Simulation summary

According to r2SCAN+rVV10, MgLi3K3I8 (space group R-3m) has a potassium 3p occupation number per atom of 6.0, a potassium 3p band centre (filled states only, valence band top at zero) of -12.71 eV, an iodine 5p occupation number per atom of 5.7 and an iodine 5p band centre (filled states only, valence band top at zero) of -1.11 eV.

According to r²SCAN, SnZrY (space group P4/nmm) has an yttrium 4d occupation number per atom of 1.9, an yttrium 4d band centre (filled states only, Fermi level at zero) of -1.77 eV, a zirconium 4d occupation number per atom of 3.1, a zirconium 4d band centre (filled states only, Fermi level at zero) of -1.29 eV, a tin 5s occupation number per atom of 1.3 and a tin 5s band centre (filled states only, Fermi level at zero) of -7.59 eV.

According to r²SCAN, HoCuS2 (space group Pnma) has a holmium 5d occupation number per atom of 1.9, a copper 3d occupation number per atom of 9.7, a copper 3d band centre (filled states only, valence band top at zero) of -1.86 eV, a sulfur 3p occupation number per atom of 4.8 and a sulfur 3p band centre (filled states only, valence band top at zero) of -3.28 eV.

According to r²SCAN, AgCuSr (space group I-4m2) has a copper 3d occupation number per atom of 9.9, a copper 3d band centre (filled states only, Fermi level at zero) of -2.72 eV, a silver 4d occupation number per atom of 9.9 and a silver 4d band centre (filled states only, Fermi level at zero) of -5.18 eV.